Computed values

[HSE06 hybrid DFT] BaN3V [P21/m]: computed minimum vertical gap between the valence and conduction bands = 0.50 eV, computed band gap including spin-orbit coupling = 0.38 eV, computed min. direct gap (incl. SOC) = 0.50 eV
[r2SCAN meta-GGA] Cr4MgMnSe8 [F-43m]: C11 = 99.7 GPa, C12 = 59.8 GPa, C44 = 37.5 GPa
[r2SCAN meta-GGA] AuCa2Zn6 [P-3m1]: L* value = 90, a* coordinate in CIELAB color space = 0.00, b* = 4, chroma C* = 4
[HSE06+D3(BJ)] S7SeVW3 [P3m1], neutral W monovacancy (site 3 of 3), pure-element reservoirs, 36-atom supercell (remark: doubtful: it includes the strain energy of another functional's geometry): E_form = 6.6 eV
[r2SCAN meta-GGA] InPb8Rb5(01-12) [R-3m], outermost layer Rb (out of RbPb), subsurface Pb (out of RbPb) and Rb: E_surf = 0.2 J/m²
[r2SCAN, with faces that a learned potential relaxed and DFT didn't] AgBiNa [P-6m2]: E_f (5 nm NP, from slabs relaxed by MLIP, not DFT) = -0.118 eV/atom
[SCAN+rVV10] Al2PAs, (110) film, about 8 Å thick, with N for the outermost As: IP = 5.3 eV
[r2SCAN with HSE06 band edges] α-Ga2O3(0001) contacted by La (remark: this method failed its lab check): n-type Schottky barrier = -0.15 eV, p-type Schottky barrier = 4.77 eV